crystal, symmetry, system, method, remark, result
Rh6CuNiGa8, I4/mmm, -, PBEsol+DMFT, -, electronic specific-heat coefficient γ 13.25 mJ/(mol K²)
rhombohedral Mo2Si3C5, R3m, "biaxial ε_∥ = +1%, (0001) plane", PBEsol+DMFT, -, electronic specific-heat coefficient γ 11.16 mJ/(mol K²)
hexagonal Ti5ZnAl3, P6_3/mcm, -, r2SCAN, -, distance to the convex hull 29 meV atom⁻¹; cohesive energy (E_coh) 4.31 eV per atom; total DOS at the Fermi energy 0.59 per eV per atom; bare electronic specific heat coefficient γ 12.60 mJ/(mol K²); calculated density 4.40 g/cc
trigonal Zr2V2SSe7, P3m1, -, PBEsol+DMFT, -, electronic specific-heat coefficient γ 46.51 mJ/(mol K²)
tetragonal MgIr4Zn2Ga, P4/mmm, -, r2SCAN, -, distance to the convex hull 43 meV atom⁻¹; cohesive energy (E_coh) 4.84 eV per atom; total DOS at the Fermi energy 0.38 per eV per atom; bare electronic specific heat coefficient γ 7.12 mJ/(mol K²); calculated density 14.91 g/cc; E_form (SOC) -0.316 eV per atom
orthorhombic SrRhAs2, Cmcm, -, r2SCAN, -, distance to the convex hull 38 meV atom⁻¹; cohesive energy (E_coh) 4.15 eV per atom; total DOS at the Fermi energy 0.54 per eV per atom; bare electronic specific heat coefficient γ 5.08 mJ/(mol K²); calculated density 6.63 g/cc
trigonal SrPt6B4, P-3m1, -, r2SCAN, -, distance to the convex hull 35 meV atom⁻¹; cohesive energy (E_coh) 6.00 eV per atom; total DOS at the Fermi energy 0.27 per eV per atom; bare electronic specific heat coefficient γ 6.9 mJ/(mol K²); calculated density 12.49 g/cc; E_form (SOC) -0.458 eV per atom
rhombohedral Ti2C, R-3m, -, r2SCAN, -, frequency of the lowest Γ-point optical mode (negative values denote imaginary frequencies) 265.9 cm⁻¹; α_V/3 (300 K) 4.936 ×10⁻⁶ K⁻¹; Grüneisen parameter at 300 K 0.855; C_p at 300 K 58.59 J/(mol K); entropy at 298.15 K 53.22 J/(mol K)
monoclinic Cs3CrS4, Cm, -, r2SCAN+rVV10, -, distance to the convex hull 60 meV atom⁻¹; cohesive energy (E_coh) 3.46 eV per atom; total DOS at the Fermi energy 0.31 per eV per atom; bare electronic specific heat coefficient γ 5.84 mJ/(mol K²); calculated density 3.73 g/cc
tetragonal ZrRu4Sn3, I4/mmm, -, r2SCAN, -, distance to the convex hull 34 meV atom⁻¹; cohesive energy (E_coh) 5.44 eV per atom; total DOS at the Fermi energy 0.23 per eV per atom; bare electronic specific heat coefficient γ 4.40 mJ/(mol K²); calculated density 10.7 g/cc; E_form (SOC) -0.352 eV per atom
hexagonal Mn3Fe2Ge3, P6_3/mcm, -, r2SCAN, -, entropy of lattice vibrations at 50 K 18.4 J/(mol K); entropy of lattice vibrations at 100 K 72.8 J/(mol K); entropy of lattice vibrations at 200 K 175.2 J/(mol K); entropy of lattice vibrations at 298 K 246.4 J/(mol K); entropy of lattice vibrations at 600 K 380.8 J/(mol K); entropy of lattice vibrations at 1000 K 481.6 J/(mol K)
ZnInGaTeSe3, P1, -, r2SCAN+rVV10, -, constant-volume heat capacity at 50 K 67.2 J/(mol K); constant-volume heat capacity at 100 K 121.8 J/(mol K); constant-volume heat capacity at 200 K 157.5 J/(mol K); constant-volume heat capacity at 298 K 166.6 J/(mol K); constant-volume heat capacity at 600 K 172.2 J/(mol K); constant-volume heat capacity at 1000 K 173.6 J/(mol K)
MnInCr4S8, F-43m, -, r2SCAN, -, constant-volume heat capacity at 50 K 55 J/(mol K); constant-volume heat capacity at 100 K 160 J/(mol K); constant-volume heat capacity at 200 K 274 J/(mol K); constant-volume heat capacity at 298 K 312 J/(mol K); constant-volume heat capacity at 600 K 339 J/(mol K); constant-volume heat capacity at 1000 K 346 J/(mol K)
amorphous ZnInGeSiOx (Zn:In:Ge:Si = 65:14:13:8), -, -, r2SCAN+rVV10, a learned potential made the glass, vibrational entropy at 300 K 2.61 k_B per atom; ZPE 66.1 meV atom⁻¹
rhombohedral La6CoRh, R-3, -, r2SCAN, -, distance to the convex hull 75 meV atom⁻¹; cohesive energy (E_coh) 4.41 eV per atom; total DOS at the Fermi energy 0.93 per eV per atom; bare electronic specific heat coefficient γ 17.60 mJ/(mol K²); calculated density 6.09 g/cc
orthorhombic AuSe2, Pma2, -, r2SCAN, -, distance to the convex hull 34 meV atom⁻¹; cohesive energy (E_coh) 2.88 eV per atom; total DOS at the Fermi energy 0.04 per eV per atom; bare electronic specific heat coefficient γ 0.30 mJ/(mol K²); calculated density 8.27 g/cc; E_form (SOC) -0.052 eV per atom
trigonal Hf8C3P2N3, P-3m1, -, r2SCAN, -, distance to the convex hull 105 meV atom⁻¹; cohesive energy (E_coh) 7.36 eV per atom; total DOS at the Fermi energy 0.18 per eV per atom; bare electronic specific heat coefficient γ 6.9 mJ/(mol K²); calculated density 12.14 g/cc; E_form (SOC) -1.428 eV per atom
orthorhombic AuTaTe5, Cmcm, -, r2SCAN+rVV10, -, distance to the convex hull 0.0 meV atom⁻¹; cohesive energy (E_coh) 3.76 eV per atom; total DOS at the Fermi energy 0.29 per eV per atom; bare electronic specific heat coefficient γ 4.83 mJ/(mol K²); calculated density 8.16 g/cc; E_form (SOC) -0.237 eV per atom
cubic ordered InAs0.75P0.25, P-43m, -, r2SCAN+rVV10, -, volume V at T = 300 K 27.59 Å³/atom; density ρ at T = 300 K 5.38 g/cc; static-lattice bulk modulus 63 GPa; bulk modulus at 0 K 62 GPa; bulk modulus at 300 K 61 GPa; heat capacity C_p at 300 K 47.0 J/(mol K)
orthorhombic Nb3Ta2Mo, Amm2, -, PBEsol+DMFT, -, electronic specific-heat coefficient γ 18.354 mJ/(mol K²)
rhombohedral NaAgI2, R-3m, element: Ag, "r2SCAN+rVV10, harmonic, at constant volume", -, "molar heat capacity at constant volume at 298 K (harmonic, r²SCAN) 98.4 J/(mol K)"
tetragonal TiNi9Ge2, P4/mmm, -, r2SCAN, -, distance to the convex hull 2 meV atom⁻¹; cohesive energy (E_coh) 4.84 eV per atom; total DOS at the Fermi energy 0.44 per eV per atom; bare electronic specific heat coefficient γ 12.4 mJ/(mol K²); calculated density 8.96 g/cc
amorphous LaHfTaOx (La:Hf:Ta = 67:25:8), -, -, r2SCAN+rVV10, a learned potential made the glass, vibrational entropy at 300 K 2.95 k_B per atom; ZPE 55.4 meV atom⁻¹
Ru4Si3, Pnma, -, r2SCAN, -, constant-volume heat capacity at 50 K 25.2 J/(mol K); constant-volume heat capacity at 100 K 78.4 J/(mol K); constant-volume heat capacity at 200 K 135.1 J/(mol K); constant-volume heat capacity at 298 K 154.7 J/(mol K); constant-volume heat capacity at 600 K 169.4 J/(mol K); constant-volume heat capacity at 1000 K 172.9 J/(mol K)